DFT results

1. InZnVF₆ (P312), spin polarization neglected: DFT (LDA) total energy referenced to the ferromagnetically initialised calculation 850.5 meV per V atom